DFT (r2SCAN) run on rutile TiO2 (P42/mnm), Al on Ti's site next to F on O's site (remark: sensitive to the host's soft mode) finished: lowest energy found relative to the nearest pair (charge 0, 3.49 Å apart) = 0.15 eV, lowest energy found relative to the nearest pair (charge 0, 3.56 Å apart) = 0.15 eV, lowest energy found relative to the nearest pair (charge 0, 4.08 Å apart) = 0.18 eV, lowest energy found relative to the nearest pair (charge 0, 4.52 Å apart) = 0.12 eV, lowest energy found relative to the nearest pair (charge 0, 4.57 Å apart) = 0.14 eV
DFT (r2SCAN) run on wurtzite AlN (No. 186), complex formed by a lithium atom occupying an aluminum lattice site and a lithium atom occupying an aluminum lattice site (remark: Li_Al–Li_Al(-4) may not be converged; Li_Al–Li_Al can rearrange into a lower defect) finished: lowest energy found relative to the nearest pair (charge -4, 4.37 Å apart) = -0.89 eV
DFT (r2SCAN) run on diamond cubic Si, complex formed by substitutional gallium and substitutional phosphorus finished: lowest energy found relative to the nearest pair (charge 0, 3.85 Å apart) = 0.40 eV, lowest energy found relative to the nearest pair (charge 0, 4.52 Å apart) = 0.48 eV, lowest energy found relative to the nearest pair (charge 0, 5.45 Å apart) = 0.51 eV
DFT (r2SCAN) run on quartz (SiO₂) (No. 154), complex formed by a nitrogen atom occupying an oxygen lattice site and a phosphorus atom occupying a silicon lattice site finished: lowest energy found relative to the nearest pair (charge 0, 3.53 Å apart) = 1.39 eV, lowest energy found relative to the nearest pair (charge 0, 3.62 Å apart) = 1.64 eV
DFT (r2SCAN) run on InGaZnO₄ (indium gallium zinc oxide) (No. 10), complex formed by a gallium antisite on the zinc site and a magnesium atom occupying a zinc lattice site, ordered alloy finished: lowest energy found relative to the nearest pair (charge +1, 4.61 Å apart) = 0.02 eV, lowest energy found relative to the nearest pair (charge +1, 4.68 Å apart) = 0.01 eV